formula; space group; case; functional; result
PdNi; Pmma, No. 51; -; DFT (r2SCAN); "resistivity times mean free path along worst axis 11.4 ×10⁻¹⁶ Ω m²; spin polarisation of current 48 %"
ZnIn4P4S; R3m; (11-20) surface, 6.2 Å film; hybrid DFT (HSE06); calculated band gap 1.34 eV